Computed values

Sc5Ag [Cm] was studied in r²SCAN, where its 3d-projected local density of states at the Fermi level per eV per scandium atom equals 0.71 and its 4d-projected local density of states at the Fermi level per eV per silver atom equals 0.040. LaPd3B [Pm-3m] was studied in HSE06, where its density of states N(E) averaged over approximately E_F ± 0.2 eV equals 0.650 states/eV per atom. SrEr2O4 [Pnma] (at 300 K) was studied in r²SCAN, where its phonon thermal conductivity equals 5.5 W/mK, its monoisotopic lattice thermal conductivity equals 5.5 W/mK, its lattice thermal conductivity at a crystallite size of 100 nm equals 3.8 W/mK, its lattice thermal diffusivity equals 2.2 mm²/s, its C_V per unit volume equals 2.45 MJ/(m³ K) and its heat-capacity-weighted phonon–phonon linewidth in per cent of frequency equals 2.3. Sr2FeAuP2 [P-6m2] was studied in PBEsol (remark: not the ground state), where its mean atomic volume equals 21.4 Å3/atom.